Simulation summary

compound  symmetry  theory  result
monoclinic BC16CrGa15V47  Pm, monoclinic  r2SCAN  conventional cell volume (Z = 1) 948.8 Å³; volume per atom 11.86 Å³
monoclinic AlClS  C2/m, monoclinic  r2SCAN+rVV10  volume of the conventional unit cell (12 atoms) 282.7 Å³